Sc3Pd2Ga4 (space group P-6) by rev-vdW-DF2 -> conventional cell volume (Z = 1) 157.2 Å³, volume per atom 17.46 Å³
Y2FeCrO6 (space group P2_1/c) by r²SCAN+U -> conventional cell volume 222.6 Å³, number of atoms in the cell 20
Sr2CuO2F2 (space group I4/mmm) by PBEsol -> conventional cell volume 197.1 Å³, number of formula units Z 2
In5ScN6 (space group Pmm2) by HSE06 -> conventional cell volume 183.8 Å³, number of atoms in the cell 12, volume per atom 15.31 Å³
W4S7Se (space group P3m1) by SevenNet-l3i5+D3(BJ) (machine-learned potential) -> conventional cell volume (12 atoms) 212.8 Å³
C16 Zr2Ni (space group I4/mcm) by PBE -> conventional cell volume 221.5 Å³, number of atoms in the cell 12, volume per atom 18.46 Å³
In3Al2Sb5 (space group Cm) by PET-OMAD-S (machine-learned potential) -> conventional cell volume 646.4 Å³, number of formula units Z 2
NiPt5Cu4Ga2 (space group C2/m) by MACE-MPA-0 (machine-learned potential) -> conventional cell volume (Z = 2) 330.6 Å³
SnHgSe2 (space group Cm) by PBEsol -> conventional cell volume 230.4 Å³, number of atoms in the cell 8
GaAl4NAs4 (space group Imm2) by GFN1-xTB (tight binding) -> conventional cell volume 393.0 Å³, number of atoms in the cell 20
K2MoF6 (space group P-3m1) by TPSS -> conventional cell volume 148.5 Å³, number of atoms in the cell 9
TlYCdN2 (space group Pmm2) by PBEsol -> conventional cell volume 106.4 Å³, number of atoms in the cell 5
NaCaFeAmO6 (space group F-43m) by r²SCAN+U -> conventional cell volume 512.0 Å³, number of formula units Z 4, volume per atom 12.80 Å³
Fe2Mo (space group P6_3/mmc) by PBE (remark: doubtful) -> conventional cell volume 146.6 Å³, number of atoms in the cell 12
BaLa2SiN4 (space group I-42d) by r2SCAN -> conventional cell volume (32 atoms) 523.2 Å³, volume per atom 16.35 Å³
K8SeS3 (space group Pm-3m) by PET-OMat-S+D3(BJ) (machine-learned potential) -> conventional cell volume 407.1 Å³, number of formula units Z 1, volume per atom 33.93 Å³
YInO3 (space group R-3) by HSE06+D3 -> conventional cell volume (hexagonal axes) 398.1 Å³, number of formula units Z 6
SrMgS2O8 (space group P-3m1) by PBEsol -> conventional cell volume (12 atoms) 157.8 Å³
Mg2Zn3S4Se (space group R3m) by PET-MAD-S 1.6+D3(BJ) (machine-learned potential) -> conventional cell volume (hexagonal axes) 633.0 Å³, number of formula units Z 3
CrN (space group P6_3/mmc) by MACE-MPA-0 (machine-learned potential) -> conventional cell volume 65.03 Å³, number of formula units Z 4
Al2GaB3N3As3 (space group P-62m) by PBEsol+D3(BJ) -> conventional cell volume 177.8 Å³, number of atoms in the cell 12, volume per atom 14.82 Å³
VNi (space group P4/mmm) by optB86b-vdW -> conventional cell volume 23.23 Å³, number of atoms in the cell 2, volume per atom 11.62 Å³
cubic SrTiO3 (space group Pm-3m) by BLYP -> conventional cell volume (5 atoms) 62.96 Å³
YNiHgGe2 (space group I-4m2) by WC -> conventional cell volume (Z = 2) 182.1 Å³